Computed values

Calculations on GaCo2Ta2Sb [I-42d] with r2SCAN meta-GGA yield a V/N of 16.3 Å³/atom.
With r2SCAN meta-GGA, we obtain for Al3CoGd3Ge2 [P-62m] a V/N of 19.6 Å³/atom.